{"formula": "AlPd6Pt2", "sg": "P4_2/mnm, No. 136", "xc": "r²SCAN", "energy above the ground-state hull [meV atom⁻¹]": 6, "atomization energy per atom [eV atom⁻¹]": 4.72, "Fermi-level density of states [per eV per atom]": 1.14, "band-structure Sommerfeld coefficient γ_band [mJ/(mol K²)]": 24.21, "ρ [g/cm^3]": 13.17, "E_form (SOC) [eV atom⁻¹]": -0.316}
{"formula": "Ag6InAl", "sg": "P4/mmm", "xc": "r²SCAN", "energy above the ground-state hull [meV atom⁻¹]": 33, "atomization energy per atom [eV atom⁻¹]": 2.93, "Fermi-level density of states [per eV per atom]": 0.28, "band-structure Sommerfeld coefficient γ_band [mJ/(mol K²)]": 5.20, "ρ [g/cm^3]": 9.36}